Crystal; Symmetry; Functional; Result
C7H6CuMo2N4O7; P-1; r2SCAN+rVV10; "band gap pressure coefficient -36.8 meV/GPa; calculated dE_g/d ln V 1.25 eV; calculated derivative of the smallest direct gap with respect to ln V 1.34 eV; incompressibility K 34.0 GPa"
Zr2ZnSrN4; Cmcm; r2SCAN meta-GGA; "band gap pressure coefficient -13.8 meV/GPa; calculated dE_g/d ln V 2.29 eV; calculated derivative of the smallest direct gap with respect to ln V 2.24 eV; incompressibility K 166 GPa"
NbLi4KO5; P-1; r2SCAN meta-GGA; "band gap pressure coefficient 28.0 meV/GPa; calculated dE_g/d ln V -2.01 eV; calculated derivative of the smallest direct gap with respect to ln V -1.49 eV; incompressibility K 72.0 GPa"
C20H20I3N4O2Re; P-1; r2SCAN+rVV10; "band gap pressure coefficient -125 meV/GPa; calculated dE_g/d ln V 1.24 eV; calculated derivative of the smallest direct gap with respect to ln V 0.84 eV; incompressibility K 9.9 GPa"
Ti4Y3CaO12; P1; r2SCAN+U; "band gap pressure coefficient -19.4 meV/GPa; calculated dE_g/d ln V 3.50 eV; log-log slope of magnetic moment versus volume 0.43; incompressibility K 181 GPa"
C15H12BrFN2O4; P1; r2SCAN+rVV10; "band gap pressure coefficient -96.7 meV/GPa; calculated dE_g/d ln V 1.23 eV; calculated derivative of the smallest direct gap with respect to ln V 0.90 eV; incompressibility K 12.8 GPa"
PdO2; Cmce; r2SCAN+rVV10; "band gap pressure coefficient -19.3 meV/GPa; calculated dE_g/d ln V 0.93 eV; calculated derivative of the smallest direct gap with respect to ln V 2.14 eV; incompressibility K 48.2 GPa"
InAgTeS4; Imma; r2SCAN meta-GGA; "band gap pressure coefficient -3.3 meV/GPa; calculated dE_g/d ln V 0.21 eV; calculated derivative of the smallest direct gap with respect to ln V -0.18 eV; incompressibility K 64.6 GPa"